Computed values

GeInSbTe4 [R3m], -2% biaxial strain in the (0001) plane / rVV10 / wavenumber of the lowest-lying optical phonon at the Brillouin zone centre (negative if imaginary) 27.35 cm^-1
CeHS [P6_3/mmc] / DFT (r2SCAN) / enthalpy of formation -1.77 eV atom⁻¹
CdZnTe2 [R3m], In on Cd's site / DD-RSH-CAM / (+/-) transition level above the valence band 1.98 eV / (+/-) transition level below the conduction band 0.13 eV
CaLa2Pt2 [P4/mbm] / DFT (r2SCAN) / principal component of the electric field gradient at the calcium site 2.18 ×10²¹ V/m² / asymmetry parameter η of the Ca EFG tensor 0.00 / absolute value of eQV_zz/h at the calcium nucleus 2.15 MHz / max. NQR freq. (Ca) 0.461 MHz / principal component of the electric field gradient at the lanthanum site 6.48 ×10²¹ V/m² / asymmetry parameter η of the La EFG tensor 0.79
Ga4HgSb4Te [R3m] / Boltzmann equation in r²SCAN+rVV10 / fractional contribution of intermode tunnelling to κph at T = 300 K from the phonon Boltzmann equation in r2SCAN 3.30 % / r2SCAN+vdW average phonon linewidth-to-frequency ratio at 300 K 3.0 %
AlAu3Sc4 [R-3m] / DFT (r2SCAN) / real permittivity ε′ at 633 nm 1.7 / imaginary part of the dielectric function at 633 nm 14
CaPd3PtB [P6/mmm] / DFT (r2SCAN) / avg. Bader vol. (Ca) 13.5 Å³ / avg. Bader vol. (Pd) 17.8 Å³ / avg. Bader vol. (Pt) 22.2 Å³ / avg. Bader vol. (B) 7.1 Å³
AlH5Na2 [P4/mmm] / DFT-LDA / hole conductivity effective mass (directional harmonic mean) 0.817 m_e / median photon energy hν for optical transitions 6.627 eV
F6InPV [P3] / optB88-vdW+U / magnetic moment 0.33 μB/atom
α-Al(100) grown on tetragonal ZnGa2Te4(100) / r²SCAN+rVV10 / minimum interfacial distance 2.55 Å / interfacial dipole -0.562 eV
Nb2O9Pb3Sr [P-3m1] / SG4 / wavenumber of the lowest-lying optical phonon at the Brillouin zone centre (negative if imaginary) -139.1 cm^-1 / mean clamped-ion dielectric constant 5.440 / static refractive index n(0) averaged over directions 2.332 / ne − no -0.433
C2Nb5 [C2/c] / DFT (r2SCAN) / bulk modulus B0 221 GPa